Compound  Space group  System  Functional  Result  measured
K2Be(C2O4)2  Pnma  -  r²SCAN  heat of formation -1.70 eV/atom  -
Al2SiO5  P-1  temperature: 300  Boltzmann equation in PET-MAD, on a structure that the potential relaxed and DFT didn't  relative coherence contribution to the lattice thermal conductivity at 300 K (BTE, machine-learned potential) 3.93 %; fraction of the scattering of heat-carrying phonons arising from four-phonon (4ph) processes at 300 K in a Boltzmann transport calculation with a machine learning interatomic potential (MLIP) 2.1 %; phonon MFP at 50% of cumulative κ_L at 300 K from the Boltzmann transport equation with an MLIP 61.3 nm; κ_ph(300 K) along a from Boltzmann transport with a machine-learned force field 19.95 W m⁻¹ K⁻¹; MLIP-BTE κ_l ∥ b at 300 K 21.99 W m⁻¹ K⁻¹; κ_ph ∥ c (300 K, BTE, ML potential) 22.06 W m⁻¹ K⁻¹  Al2SiO5 (sillimanite, Pnma): thermal conductivity = 9.1 W/(m K) (293 K), thermal conductivity = 9.092 W/(m K) (298 K)
C12H12N4S2  P-1  -  r2SCAN+rVV10  average volume per atom 10.1 Å³/atom  -
Sr2Ag2NpS5  C2/m  -  r²SCAN  closest Ag–S contact distance 2.52 angstrom; closest Np–S contact distance 2.66 angstrom; closest Sr–S contact distance 3.01 angstrom  -